Calculated properties

crystal	space group	functional	result
K2AgNp2Se6	P-1	r2SCAN+rVV10	distance to the convex hull 111 meV/atom; cohesive energy 4.10 eV/atom; ρ 5.61 g/cm^3; formation enthalpy with spin-orbit coupling -1.279 eV/atom
C16H13Cl5CoN4	P-1	r2SCAN+rVV10	distance to the convex hull 212 meV/atom; cohesive energy 4.94 eV/atom; ρ 1.86 g/cm^3